DFT results

Task: estimate the r2SCAN result for La₃Pt₂CuIn₃ (P6̄2m).
Answer: superconducting pairing gap 0.030 meV, λ_L 67 nm, coherence length ξ 2300 nm, renormalized Sommerfeld coefficient γ_0(1 + λ_ep) 15 mJ/(K² mol of formula units), total DOS at the Fermi level (both spins) 0.52 per eV per atom and unscreened plasma frequency 3.5 eV

Q: What does r2SCAN give for Ta2Nb3Mo2 (R-3m)?
A: The superconducting pairing gap is 0.58 meV, the relative variation of the superconducting energy gap Δ is 44 %, the λ_L is 39 nm, the coherence length ξ is 120 nm, the renormalized Sommerfeld coefficient γ_0(1 + λ_ep) is 26 mJ/(K² mol of formula units) and the total DOS at the Fermi level (both spins) is 0.96 per eV per atom.

Task: estimate the r2SCAN result for Nb3Al3C (Fd-3m).
Answer: superconducting pairing gap 0.35 meV, relative variation of the superconducting energy gap Δ 67 %, λ_L 91 nm, coherence length ξ 120 nm, renormalized Sommerfeld coefficient γ_0(1 + λ_ep) 10 mJ/(K² mol of formula units) and total DOS at the Fermi level (both spins) 0.41 per eV per atom

Task: estimate the r2SCAN result for Pt₇Sb (Fm3̄m).
Answer: superconducting pairing gap 0.27 meV, relative variation of the superconducting energy gap Δ 79 %, λ_L 68 nm, coherence length ξ 120 nm, renormalized Sommerfeld coefficient γ_0(1 + λ_ep) 42 mJ/(K² mol of formula units) and total DOS at the Fermi level (both spins) 1.31 per eV per atom

Q: What does r2SCAN give for Y₅Al₃C₄ (P4/mbm)?
A: The superconducting pairing gap is 0.14 meV, the relative variation of the superconducting energy gap Δ is 62 %, the λ_L is 100 nm, the coherence length ξ is 320 nm, the renormalized Sommerfeld coefficient γ_0(1 + λ_ep) is 15 mJ/(K² mol of formula units) and the total DOS at the Fermi level (both spins) is 0.36 per eV per atom.

Task: estimate the r2SCAN result for WN (Pm3̄m).
Answer: superconducting pairing gap 0.37 meV, relative variation of the superconducting energy gap Δ 76 %, λ_L 45 nm, coherence length ξ 260 nm, renormalized Sommerfeld coefficient γ_0(1 + λ_ep) 1.9 mJ/(K² mol of formula units) and total DOS at the Fermi level (both spins) 0.26 per eV per atom